Simulation summary

| compound | space group | theory | remark | result |
|---|---|---|---|---|
| Ca₅SeS₃Te | Cm, monoclinic | r²SCAN | - | ρ_calc 3.264 g/cm³; average distance from each atom to its closest neighbor 2.841 Å; lattice constant a 13.12 Å; cell parameter along the b axis 5.922 Å; c 9.295 Å; ∠(a, c) of the conventional cell 134.9 degrees |
| amorphous Si₀.₇₆La₀.₁₈Al₀.₀₆OxNy (N/(N+O) = 0.59) | - | r2SCAN+rVV10 | a learned potential made the glass | density d 3.66 g/cm³ |
| Ca₂Ni₄PtAs₃ | P-4m2, tetragonal | r²SCAN | - | ρ_calc 7.56 g/cm³ |
| amorphous Hf₀.₈₉Zr₀.₁₁O₂ | - | r2SCAN+rVV10 | a learned potential made the glass | volumetric mass density 9.023 g/cm³; Young's modulus 148.822 GPa; mean cation coordination number 6.460; average bond distance 2.111 Å; ΔE_form -3.714 eV per atom |
| amorphous ZrO₂-TiO₂-Al₂O₃ (28.9 mol% TiO₂ and 11.1 mol% Al₂O₃, balance ZrO₂) | - | r2SCAN+rVV10 | a learned potential made the glass | volumetric mass density 4.805 g/cm³; Young's modulus 144.927 GPa; mean cation coordination number 6.062; average bond distance 2.044 Å; ΔE_form -3.491 eV per atom |
| La₆NbNi | Pmmn, orthorhombic | r²SCAN | - | ρ_calc 6.28 g/cm³; E_coh per atom 4.39 eV per atom; N(EF) 0.94 per eV per atom |
| AuGaSiF₆ | P1, triclinic | r²SCAN | - | ρ_calc 4.83 g/cm³; decomposition energy (negative if stable) 52 meV per atom; E_coh per atom 4.50 eV per atom; N(EF) 0.07 per eV per atom |
| Ra₄Sb₄Se₁₁ | Pnnm, orthorhombic | r2SCAN+rVV10 | - | ρ_calc 6.22 g/cm³; decomposition energy (negative if stable) -9 meV per atom; E_coh per atom 3.69 eV per atom |
| Sn₃Ge₃C₂ | R3m, rhombohedral | r²SCAN | - | ρ_calc 6.386 g/cm³; average distance from each atom to its closest neighbor 2.254 Å; lattice constant a 3.207 Å; c 52.36 Å; average C-site bond length (4 nearest neighbors) 2.034 Å |
| Sr₃CdIn₂ | P4/mmm, tetragonal | r²SCAN | - | ρ_calc 5.019 g/cm³; average distance from each atom to its closest neighbor 3.510 Å; lattice constant a 4.036 Å; c 12.29 Å; average Cd-site bond length (14 nearest neighbors) 3.742 Å |
| In₄Ti₃Br₁₂ | Cm, monoclinic | r2SCAN+U+rVV10 | - | ρ_calc 4.45 g/cm³ |
| YPd₃P₂ | C2/m, monoclinic | r²SCAN | - | ρ_calc 7.92 g/cm³; decomposition energy (negative if stable) 25 meV per atom; E_coh per atom 4.82 eV per atom; N(EF) 0.34 per eV per atom |